Pd8Ga2Sb in C2/m, #12 by r2SCAN => states at Fermi level with spin-orbit coupling 0.39 per eV per atom
Hf2CoIr2CuGa2 in P-4m2, #115 by r2SCAN => states at Fermi level with spin-orbit coupling 0.42 per eV per atom
RhPtAl in I4mm, #107 by r2SCAN => states at Fermi level with spin-orbit coupling 0.45 per eV per atom, cohesive energy with spin-orbit coupling 5.43 eV/atom
TbAuSn in P63mc by r2SCAN => states at Fermi level with spin-orbit coupling 0.12 per eV per atom
Hf5Nb in P-62m by r2SCAN => states at Fermi level with spin-orbit coupling 1.13 per eV per atom, cohesive energy with spin-orbit coupling 5.99 eV/atom
Ba2PtAg3 in Fmmm, #69 by r2SCAN => states at Fermi level with spin-orbit coupling 0.37 per eV per atom
LiYbNb2O6F in I-4m2, #119 by r2SCAN => states at Fermi level with spin-orbit coupling 0.54 per eV per atom
Ba6PS2I3 in C2/m, #12 by r2SCAN+rVV10 => states at Fermi level with spin-orbit coupling 0.42 per eV per atom
Rh3PdPt4 in I4/mmm, #139 by r2SCAN => states at Fermi level with spin-orbit coupling 1.42 per eV per atom
Hf2Te3 in R-3, #148 by r2SCAN+rVV10 => states at Fermi level with spin-orbit coupling 0.37 per eV per atom
Y3HfZr2N6 in C2/m, #12 by r2SCAN => states at Fermi level with spin-orbit coupling 0.23 per eV per atom, cohesive energy with spin-orbit coupling 6.82 eV/atom
Ba2AgAu4Ge3 in P-4m2, #115 by r2SCAN => states at Fermi level with spin-orbit coupling 0.40 per eV per atom